Computed values

Compound; Space group; System; Method; Remark; Result
SmPd2Al2; P4/nmm; -; r2SCAN meta-GGA; -; "ρ_calc 7.37 g/cc; formation energy ΔEcp relative to the most competing phases 11 meV/atom; density of states at the Fermi level 0.62 per eV per atom"
melt-quenched amorphous SiO2–ZrO2 (83 mol% SiO2, 17 mol% ZrO2); -; -; r²SCAN+rVV10; a learned potential made the glass; density d 2.66 g/cc
a-Zr50Pt35P15 (at.%); -; -; r2SCAN meta-GGA; a learned potential made the glass; density d 10.4 g/cc
TiVIr2O8; Immm; -; r2SCAN meta-GGA; -; "ρ_calc 8.121 g/cc; average nearest-neighbour interatomic distance 1.945 Å; lattice parameter a 6.094 Å; cell length b 6.398 Å; c-axis lattice parameter 6.411 Å; mean distance d_avg of the 6 nearest atoms from the Ti site 1.967 Å"
TaMoO4; Cmmm; -; r²SCAN+U; -; "ρ_calc 7.87 g/cc; formation energy ΔEcp relative to the most competing phases 30 meV/atom"
TiRu2P3; Pnma; no spin; r²SCAN+rVV10; -; "ρ_calc 6.67 g/cc; energy of cohesion 5.59 eV/atom; density of states at the Fermi level 0.332 per eV per atom"
melt-quenched amorphous SiO2–GeO2–Y2O3–B2O3 (64.4 mol% SiO2, 22.6 mol% GeO2, 7.3 mol% Y2O3, 5.6 mol% B2O3); -; -; r²SCAN+rVV10; a learned potential made the glass; "volumetric mass density 3.010 g/cc; E-modulus 67.687 GPa; cation coordination number (mean) 4.243; mean bond distance 1.767 Å; formation energy -2.770 eV/atom"
melt-quenched amorphous As13Te15Se41S31 (at.%); -; -; r²SCAN+rVV10; a learned potential made the glass; density d 3.99 g/cc
PtCu3Ga4Al4; P-43m; -; r2SCAN meta-GGA; -; "ρ_calc 6.67 g/cc; formation energy ΔEcp relative to the most competing phases 20 meV/atom; energy of cohesion 3.92 eV/atom; density of states at the Fermi level 0.27 per eV per atom"
Pb2MnO4; P42/mbc; -; r2SCAN meta-GGA; -; "ρ_calc 8.21 g/cc; formation energy ΔEcp relative to the most competing phases 36 meV/atom; energy of cohesion 4.47 eV/atom"
melt-quenched amorphous In2O3-SnO2 (molar ratio 80.2:19.8); -; -; r²SCAN+rVV10; a learned potential made the glass; "volumetric mass density 6.805 g/cc; E-modulus 107.238 GPa; cation coordination number (mean) 5.628; mean bond distance 2.147 Å; formation energy -1.778 eV/atom"
TlBa6Sr6(O2)13; P-1; -; r2SCAN meta-GGA; -; "ρ_calc 5.28 g/cc; formation energy ΔEcp relative to the most competing phases 61 meV/atom; energy of cohesion 4.46 eV/atom"